We ran hybrid DFT (HSE06) on CdGaPS (R3m, No. 160) and found that its calculated energy band gap is 2.13 eV.